Calculated properties

| formula | symmetry | system | measured | functional | remark | result |
|---|---|---|---|---|---|---|
| Sn$_{3}$CuAs$_{5}$ | #1 | nonmagnetic calculation | - | r²SCAN+rVV10 | - | density 5.67 g/cm³; cohesive energy 3.36 eV/atom; states at Fermi level 0.016 per eV per atom |
| amorphous Ni$_{57}$Zr$_{35}$Si$_{8}$ alloy | - | - | - | DFT (r2SCAN) | a learned potential made the glass | density 7.64 g/cm³ |
| LaTi2O5 | Pmmn | - | - | r²SCAN+U | - | density 4.84 g/cm³ |
| a-Al$_{0.64}$Si$_{0.36}$O$_{1.463}$N$_{0.145}$ | - | - | - | a learned potential | - | density 2.712 g/cm³; number density 80.639 atoms/nm³; mean coordination of the cations 4.224 |
| ordered Sn$_{0.5}$Ge$_{0.5}$ | #194 | - | - | DFT (r2SCAN) | - | density 6.597 g/cm³; mean distance to the nearest neighbour 2.890 Å; lattice constant a 4.006 Å; lattice constant c 6.931 Å; shortest distance from Sn to another atom 2.890 Å |
| In$_{5}$Te | #8 | - | - | DFT (r2SCAN) | - | density 6.65 g/cm³ |
| ordered Ga$_{2}$Ge$_{0.5}$Si$_{0.5}$Te$_{2}$ | #156 | - | - | r²SCAN+rVV10 | - | density 5.21 g/cm³; energy above competing phases 13 meV/atom; cohesive energy 3.42 eV/atom |
| Y$_{2}$TiO$_{7}$ | #2 | - | - | r²SCAN+rVV10 | - | density 4.08 g/cm³; energy above competing phases 27 meV/atom; cohesive energy 6.38 eV/atom |
| scheelite-type W$_{2}$BiNaO$_{8}$ | #82 | - | - | DFT (r2SCAN) | - | density 7.61 g/cm³; energy above competing phases -11 meV/atom; cohesive energy 5.66 eV/atom |
| Hf2ZnGeSi2Se | P4/nmm | - | - | DFT (r2SCAN) | - | density 8.74 g/cm³; energy above competing phases 63 meV/atom; cohesive energy 4.95 eV/atom; states at Fermi level 0.16 per eV per atom |
| OsPb$_{15}$K$_{8}$Cs$_{8}$Cl$_{48}$ | #1 | - | - | DFT (r2SCAN) | - | density 3.98 g/cm³; energy above competing phases 46 meV/atom; cohesive energy 3.26 eV/atom |
| TiY$_{2}$BaO$_{6}$ | #146 | - | - | DFT (r2SCAN) | - | density 5.57 g/cm³; energy above competing phases 67 meV/atom; cohesive energy 6.77 eV/atom |
| Ni2NbO5 | P-1 | - | - | r²SCAN+U | - | density 5.70 g/cm³ |
| a-As$_{23}$Ge$_{5}$Se$_{72}$ | - | - | - | r²SCAN+rVV10 | a learned potential made the glass | density 4.330 g/cm³; Young's modulus 14.526 GPa; mean coordination 2.333; mean bond length 2.403 Å; formation energy -0.034 eV/atom |
| amorphous Fe$_{65}$Nb$_{20}$B$_{15}$ alloy | - | - | - | DFT (r2SCAN) | a learned potential made the glass | density 7.73 g/cm³ |
| Ag$_{3}$Co$_{4}$Ti | #139 | - | - | DFT (PBEsol) | doubtful | density 9.479 g/cm³; mean distance to the nearest neighbour 2.622 Å; lattice constant a 3.761 Å; lattice constant c 15.04 Å; mean distance from the Ag site to its 8 nearest neighbours 2.651 Å |
| Co2Sc2O3Se2 | Immm | - | - | r²SCAN+U | - | density 4.83 g/cm³ |
| amorphous 44.9Ta$_{2}$O$_{5}$–55.1SiO$_{2}$ (mol%) | - | - | - | r²SCAN+rVV10 | a learned potential made the glass | density 5.61 g/cm³ |
| CuSbTe | #15 | - | - | DFT (r2SCAN) | - | density 6.759 g/cm³; mean distance to the nearest neighbour 2.599 Å; β of the conventional cell 107.6 °; mean distance from the Cu site to its 6 nearest neighbours 2.796 Å |
| amorphous Sb57Te28Se15 | - | - | - | r²SCAN+rVV10 | a learned potential made the glass | density 5.86 g/cm³ |
| a-Ge$_{18}$Te$_{82}$ | - | - | - | r²SCAN+rVV10 | a learned potential made the glass | density 5.471 g/cm³; Young's modulus 20.251 GPa; mean coordination 2.520; mean bond length 2.732 Å; formation energy 0.084 eV/atom |
| Co$_{2}$B | #140 | - | density = 8.048 g/cm³ (X-ray) | DFT (r2SCAN) | - | density 8.29 g/cm³; energy above competing phases 9 meV/atom; cohesive energy 5.40 eV/atom; states at Fermi level 0.41 per eV per atom |
| TiSc$_{2}$O$_{5}$ | #62 | - | - | DFT (r2SCAN) | - | density 4.06 g/cm³; cohesive energy 7.00 eV/atom |
| Pb5O4 | P4/n | - | - | r²SCAN+rVV10 | - | density 9.51 g/cm³; energy above competing phases 136 meV/atom; cohesive energy 3.98 eV/atom; states at Fermi level 0.04 per eV per atom |